With r2SCAN+rVV10, we obtain for monoclinic Re$_2$AgTlO$_8$ [#12] an atomic volume of 15.9 Å³/atom.
Calculations on Sc4As3Se [Pm-3m] with DFT (PBEsol) yield a lowest q = 0 optical phonon frequency ν$_{opt}$ (minus sign if imaginary) of 103.4 cm^-1, an electron-phonon coupling strength λ of 0.190 and an electron MFP at 300 K of 13.25 nm.
With DFT (r2SCAN), we obtain for Ba6SnNb4O18 [R-3m] a √⟨u_c²⟩ of Ba at 298 K of 0.082 Å, a √⟨u_⊥c²⟩ of Ba at 298 K of 0.081 Å, a √⟨u_c²⟩ of Sn at 298 K of 0.056 Å, a √⟨u_⊥c²⟩ of Sn at 298 K of 0.052 Å, a √⟨u_c²⟩ of Nb at 298 K of 0.060 Å and a √⟨u_⊥c²⟩ of Nb at 298 K of 0.062 Å.
With r2SCAN+rVV10, we obtain for monoclinic Zr$_2$HfS$_6$ [#12] (at a temperature of 300 K) a κ$_L$ along a in a single 100 nm grain of 1.9 W/(m K), an intragranular κ$_{lat}$ along the b axis (grain size 100 nm) of 6.4 W/(m K) and a κ$_L$ along c in a single 100 nm grain of 3.0 W/(m K).
With hybrid DFT (HSE06), we obtain for rhombohedral Zn$_2$Pb$_2$MgS$_5$ [#160] a CBM effective mass of 0.26 m_e.
With r2SCAN+rVV10, we obtain for monoclinic C$_{16}$H$_6$S$_6$ [#15] an electron m* (∥ b) of 4.7 m_e, a m$_e$* at 9° from the (100) plane normal of 6.5 m_e and an electron effective mass at 9° from the c axis of 37 m_e.
Calculations on orthorhombic Ru$_4$WTa [#65] with DFT (r2SCAN) yield a density of states within about 0.2 eV of the Fermi energy of 0.860 states/eV per atom, a G$_{VRH}$ of 86.03 GPa, a Hill Young's modulus E$_H$ of 232.6 GPa, a Poisson's ratio (Hill) of 0.352, an aggregate compressional wave velocity V$_P$ of 5.180 km/s and a polycrystalline transverse sound velocity of 2.476 km/s.
With DFT (r2SCAN), we obtain for cubic Cd$_7$Ru$_3$ [#229] a density of states within about 0.4 eV of the Fermi energy of 0.625 states/eV per atom.
Calculations on monoclinic Cu$_2$Ba$_4$AsP [#10] with PET-MAD-S 1.6 (machine-learned potential) yield a lowest q = 0 optical phonon frequency ν$_{opt}$ (minus sign if imaginary) of 32.67 cm^-1, an average lattice thermal conductivity at 300 K of 1.378 W/(m K) and a directionally averaged lattice thermal conductivity at 300 K without isotope scattering of 1.384 W/(m K).
Calculations on monoclinic Ca$_2$O$_2$F$_2$ [#12] with DFT (r2SCAN) yield a second-order elastic constant C$_{46}$ of 4.4 GPa.
With DFT (r2SCAN), we obtain for Sr4Ca3Ag2 [C2/m] a per-atom electron population of the occupied Ag(4d) states of 9.9 and an occupied Ag 4d band center relative to the Fermi level of -5.10 eV.
With hybrid DFT (HSE06), we obtain for triclinic C$_7$H$_6$CuIN$_4$ [#2] a calculated smallest valence-to-conduction band separation at the same k-point of 2.52 eV, a calculated energy gap including spin-orbit interaction of 2.43 eV and a calculated lowest direct bandgap including spin-orbit interaction of 2.46 eV.
Calculations on orthorhombic ZnV$_5$ [#65] with DFT (PBEsol) yield a K$_0$ of 180 GPa.
Calculations on trigonal ZrGaTlCl$_6$ [#163] with r2SCAN+rVV10 yield a convex hull distance ΔE$_{hull}$ of 69 meV atom⁻¹, an atomization energy per atom of 3.79 eV atom⁻¹, a D$_{calc}$ of 3.49 g/cm³ and a ΔE$_f$ with SOC of -1.631 eV atom⁻¹.
With PET-OMat-S (machine-learned potential), we obtain for tetragonal Ni$_3$VSe$_4$ [#111] a relative energy vs. P-43m ordering of 121.0 meV atom⁻¹.
Calculations on hexagonal Ag$_5$Y$_3$ [#189] with DFT (r2SCAN) yield a mean Bader atomic volume of yttrium of 16.6 Å³ and a mean Bader atomic volume of silver of 26.5 Å³.
Calculations on holes in rhombohedral SnBi$_2$CaO$_6$ [#146] with r2SCAN with spin–orbit coupling (remark: The holes are so heavy that they may hop rather than move in bands, which the calculation assumes) yield a maximum PF/τ at 300 K of 8.7 ×10¹⁰ W/(m K² s), a maximum PF/τ at 600 K of 7.9 ×10¹⁰ W/(m K² s) and a maximum PF/τ at 900 K of 8.9 ×10¹⁰ W/(m K² s).
Calculations on VAsO4 [P21/c] with r2SCAN+U yield a current spin polarization along the optimal direction of 0.00 %, a largest altermagnetic splitting between spin-up and spin-down bands of 0.00 eV, an average altermagnetic spin splitting of 0.000 eV and an altermagnetic (AM) stabilisation energy ΔE = min(E$_{non}$-AM) − min(E$_{AM}$) of -3.9 meV per magnetic atom.
Calculations on P-421m AgYTe2(100) on R-3c Ga2O3(10-11) with r2SCAN+rVV10 yield a W$_{sep}$ of 1.10 J m-2, a minimum distance across the interface d$_{min}$ of 2.11 Å and an interface dipole potential step ΔV of 0.69 eV.
With DFT (r2SCAN), we obtain for HoTl [Pm-3m] a D(E$_F$) of 0.71 per eV per atom.
Calculations on rhombohedral PbPdF$_6$ [#166] with DFT (r2SCAN) yield an ε$_∞$ (isotropic average) of 3.622 and a static refractive index n(0) averaged over directions of 1.903.
With r2SCAN+rVV10, we obtain for tetragonal Sn$_4$SbSe$_3$ [#139] a N(E$_F$) with SOC of 0.32 per eV per atom.
Calculations on amorphous Ta–Nb–B–N (62 at.% Ta, 6 at.% Nb, 26 at.% B and 6 at.% N) with DFT (r2SCAN) (remark: a learned potential made the glass) yield a DC electrical resistivity at 300 K in the Kubo–Greenwood formalism of 195 uOhm cm.
Calculations on an Al$_x$Ga$_{1-x}$P (x = 0.5625)/AlAs$_{1-x}$P$_x$ (x = 0.5) heterostructure on GaP(001) with HSE06 with spin–orbit coupling yield a conduction band offset (AlAs$_{0.5}$P$_{0.5}$ relative to Al$_{0.5625}$Ga$_{0.4375}$P) of -0.218 eV, a valence band offset (Al$_{0.5625}$Ga$_{0.4375}$P relative to AlAs$_{0.5}$P$_{0.5}$) of -0.141 eV, a calculated energy gap of Al$_{0.5625}$Ga$_{0.4375}$P of 2.211 eV and a calculated energy gap of AlAs$_{0.5}$P$_{0.5}$ of 1.852 eV.